formula & symmetry & system & theory & result \\
\hline
NaGdAg$_8$Cd$_2$Sn$_4$Se$_8$S$_8$ & C2 & (101) surface & r²SCAN+rVV10 & surface energy 0.59 J m⁻² \\
CoPt2Zn & Cmmm & - & r²SCAN + SOC & anisotropy constant K 1.50 MJ/m³; anisotropy energy E$_{ani}$ 0.52 meV per magnetic atom \\
ZrFe$_2$P$_2$ & P$\bar{3}$m1 & - & r2SCAN & volume-normalised absorption cross-section of a small spherical particle in water over 400–700 nm 15 μm²/μm³; volume-normalised absorption cross-section of a small spherical particle in water over 700–1350 nm 5.7 μm²/μm³ \\
K2CoWO2(PO4)2 & No. 92 & - & r²SCAN+U & principal EFG component V$_{zz}$ at the K site -3.21 ×10²¹ V/m²; K quadrupolar asymmetry parameter η$_Q$ 0.60; magnitude of e²qQ/h at the K site 4.68 MHz; highest K NQR frequency 2.48 MHz; principal EFG component V$_{zz}$ at the Co site 9.48 ×10²¹ V/m²; Co quadrupolar asymmetry parameter η$_Q$ 0.20 \\
Sc$_4$ZnAl$_3$ & R$\bar{3}$m & (01$\bar{1}$5) surface & r2SCAN & surface energy 1.54 J m⁻² \\
Y6SnS5 & C2/m & - & r2SCAN & mean Bader effective charge Q$_B$ of Y 1.74 e; mean Bader effective charge Q$_B$ of Sn -2.00 e; mean Bader effective charge Q$_B$ of S -1.68 e \\
BaCdPoO & P6$_3$mc & - & r²SCAN shifted to the HSE06 gap + SOC & static index of refraction (electronic only) 2.63; electronic part of the relative permittivity (ε$_{el}$) 6.92; refractive index at a wavelength of 589 nm 2.69; Δn(λ → ∞) 0.356; optical anisotropy Δn (589 nm) 0.147; photon energy at which the direct absorption coefficient reaches 1 μm⁻¹ 0.94 eV \\
MgCu$_4$Te$_2$Se$_3$ & P1 & - & AM05 & density of states N(E) averaged over approximately E$_F$ ± 0.2 eV 0.670 states/eV per atom \\
RbZnAs & P$\bar{6}$m2 & - & PBEsol & softest optical mode frequency at q = 0 (negative if unstable) 69.47 cm^-1; isotropic average of the lattice thermal conductivity tensor at 300 K 3.453 W m-1 K-1; κ$_L$ perpendicular to c at 300 K 4.360 W m-1 K-1; lattice thermal conductivity in the c direction at 300 K 1.637 W m-1 K-1; mean κ$_{lat}$ of the monoisotopic crystal at T = 300 K 3.514 W m-1 K-1 \\
Y10RuAl3 & P63/mmc & - & r2SCAN & number of electrons in occupied 4d states per Y atom 2.0; band center ε_4d − E$_F$ of occupied Y states -1.32 eV; number of electrons in occupied 4d states per Ru atom 7.5; band center ε_4d − E$_F$ of occupied Ru states -2.23 eV; number of electrons in occupied 3p states per Al atom 2.4; band center ε_3p − E$_F$ of occupied Al states -1.86 eV \\
LiTiW3Si8N16 & P63/mmc & - & r2SCAN & B$_0$ 118 GPa \\
MgZnSnO4 & Imma & - & r2SCAN & √⟨u_a²⟩ of Sn at 298 K 0.065 Å; root mean square displacement (RMSD) of Sn along the crystallographic b axis at 298 K 0.052 Å; rms vibrational amplitude of tin in the c direction at 298 K 0.058 Å; √⟨u_a²⟩ of O at 298 K 0.072 Å; root mean square displacement (RMSD) of O along the crystallographic b axis at 298 K 0.068 Å; rms vibrational amplitude of oxygen in the c direction at 298 K 0.070 Å \\
CaAlIrO$_6$ & P$\bar{3}$1c & - & r2SCAN & ρ × λ (worst axis) 367 ×10⁻¹⁶ Ω m² \\
RbLa$_2$NbO$_6$ & C2/m & calculated at 600 K & r2SCAN & size of cubic forces relative to harmonic forces in per cent for classical thermal motion 21; percentage contribution of four-phonon processes to the scattering of heat-carrying phonons 9; wave-like tunneling share of κ$_L$ in percent 27 \\
SrBi$_2$O$_4$ & R$\bar{3}$m & - & rev-vdW-DF2 & average volume per atom 20.1 Å³ per atom \\
beta-CdP$_2$O$_6$ & - & - & r2SCAN & mean Bader effective charge Q$_B$ of Cd 1.48 e; mean Bader effective charge Q$_B$ of P 3.89 e; mean Bader effective charge Q$_B$ of O -1.54 e \\